Computed values

tetragonal Al2CuPdLa [P4/nmm, No. 129] by r2SCAN meta-GGA (remark: metallic, and in good metals electrons carry most of the heat) -> B/G 2.88, v_l 4.63 km/s, transverse speed of sound 2.26 km/s, average elastic wave velocity v_m 2.53 km/s, Debye temperature 282 K, minimum lattice contribution to the thermal conductivity 0.71 W/m-K
Y4C2BiS [P-6m2] by r2SCAN meta-GGA (remark: metallic, and in good metals electrons carry most of the heat) -> B/G 1.62, v_l 5.32 km/s, transverse speed of sound 3.10 km/s, average elastic wave velocity v_m 3.44 km/s, Debye temperature 371 K, minimum lattice contribution to the thermal conductivity 0.84 W/m-K
orthorhombic SrTlPS4 [Pnma, No. 62] by r²SCAN+rVV10 -> B/G 2.38, v_l 3.23 km/s, transverse speed of sound 1.68 km/s, average elastic wave velocity v_m 1.88 km/s, Debye temperature 190 K, minimum lattice contribution to the thermal conductivity 0.42 W/m-K
monoclinic Sb2OSe2 [C2/m, No. 12] by r²SCAN+rVV10 -> B/G 1.51, v_l 3.12 km/s, transverse speed of sound 1.85 km/s, average elastic wave velocity v_m 2.04 km/s, Debye temperature 211 K, minimum lattice contribution to the thermal conductivity 0.46 W/m-K
orthorhombic IrNi3Ge2 [Pmc2_1, No. 26] by r2SCAN meta-GGA (remark: metallic, and in good metals electrons carry most of the heat) -> B/G 3.59, v_l 5.02 km/s, transverse speed of sound 2.26 km/s, average elastic wave velocity v_m 2.55 km/s, Debye temperature 328 K, minimum lattice contribution to the thermal conductivity 0.99 W/m-K
orthorhombic AlLi3SiO5 [Pna2_1, No. 33] by r2SCAN meta-GGA -> B/G 1.56, v_l 7.97 km/s, transverse speed of sound 4.68 km/s, average elastic wave velocity v_m 5.19 km/s, Debye temperature 721 K, minimum lattice contribution to the thermal conductivity 2.1 W/m-K
monoclinic Pd2YF8 [C2/m, No. 12] by r2SCAN meta-GGA (remark: metallic, and in good metals electrons carry most of the heat) -> B/G 2.39, v_l 3.68 km/s, transverse speed of sound 1.91 km/s, average elastic wave velocity v_m 2.13 km/s, Debye temperature 261 K, minimum lattice contribution to the thermal conductivity 0.70 W/m-K
trigonal InScZnF6 [P312, No. 149] by r2SCAN meta-GGA -> B/G 3.12, v_l 3.73 km/s, transverse speed of sound 1.77 km/s, average elastic wave velocity v_m 1.99 km/s, Debye temperature 231 K, minimum lattice contribution to the thermal conductivity 0.62 W/m-K
rhombohedral lanthanum [R-3m, No. 166] by r2SCAN meta-GGA (remark: metallic, and in good metals electrons carry most of the heat) -> B/G 1.69, v_l 2.64 km/s, transverse speed of sound 1.52 km/s, average elastic wave velocity v_m 1.68 km/s, Debye temperature 150 K, minimum lattice contribution to the thermal conductivity 0.28 W/m-K [measured: La (hexagonal): Debye temperature = 140 K (approximate); La (hexagonal, P63/mmc): longitudinal speed of sound = 2770 m/s (293 K); La (α, P63/mmc): transverse speed of sound = 1540 m/s, or 1.54 km/s]
tetragonal Al2Fe2CaB [P4/mmm, No. 123] by r2SCAN meta-GGA (remark: metallic, and in good metals electrons carry most of the heat) -> B/G 1.23, v_l 6.88 km/s, transverse speed of sound 4.30 km/s, average elastic wave velocity v_m 4.74 km/s, Debye temperature 570 K, minimum lattice contribution to the thermal conductivity 1.4 W/m-K
Y2NiPt3In2 [P3m1] by r2SCAN meta-GGA (remark: metallic, and in good metals electrons carry most of the heat) -> B/G 3.22, v_l 4.00 km/s, transverse speed of sound 1.88 km/s, average elastic wave velocity v_m 2.11 km/s, Debye temperature 233 K, minimum lattice contribution to the thermal conductivity 0.59 W/m-K
monoclinic Co2Zr2Ge2C [C2/m, No. 12] by r2SCAN meta-GGA (remark: metallic, and in good metals electrons carry most of the heat) -> B/G 1.89, v_l 6.12 km/s, transverse speed of sound 3.40 km/s, average elastic wave velocity v_m 3.79 km/s, Debye temperature 465 K, minimum lattice contribution to the thermal conductivity 1.2 W/m-K